DFT results

optB88-vdW run on alpha-tantalum hemicarbide (P-3m1) (remark: doubtful) finished: mean Fermi velocity = 4.164 10⁵ m/s
DFT (r2SCAN) run on InZn2Mg (P4/mmm) finished: calculated band gap = 0.00 eV